1. Pb2(C2O4)Cl2 (C2/m, no. 12): r2SCAN meta-GGA conduction-band effective mass along b 1.6 m_0, me* along a 4.4 m_0